compound; space group; functional; remark; result
Al2N5Sc3; R-3m; PET-OMAD-S+D3(BJ) (machine-learned potential); -; "unit cell volume (hexagonal axes) 293.2 Å³; number of formula units Z 3"
BaCaTi2O6; Pmm2; rigid-ion Morse (force field); doubtful: it relaxed to a cell whose proportions differ from the given one's by over 8%; conventional cell volume (10 atoms) 121.1 Å³
Al6Ga4InN12Sc; P1; GGA-PBEsol; doubtful: it relaxed to a cell whose proportions differ from the given one's by over 8%; "volume of the conventional unit cell (Z = 1) 274.1 Å³; volume per atom 11.42 Å³"
CsF13Zr3; R-3m; r2SCAN+rVV10; -; "unit cell volume (hexagonal axes) 1499 Å³; number of atoms in the cell 102"
NiTa3; Pm-3n; r2SCAN+rVV10; -; "unit cell volume 128.7 Å³; number of atoms in the cell 8; volume per atom 16.09 Å³"
O4TiV; P2_1; WC; -; "unit cell volume 132.2 Å³; number of atoms in the cell 12"
defect pyrochlore sodium antimonate; -; r²SCAN; -; "cell volume 1080 Å³; number of formula units Z 16"
CdO4Sn2Zn; Imm2; rev-vdW-DF2; -; "unit-cell volume 273.7 Å³; number of formula units Z 2"